First-principles data

PBEsol with the coupling to phonons gives K2Pb7 (P-3m1) a Sommerfeld coefficient γ of 25.84 mJ/(mol K²).
PBEsol with the coupling to phonons predicts that BaLaCu2Sb2 (P-3m1, no. 164) has a Sommerfeld coefficient γ of 12.27 mJ/(mol K²).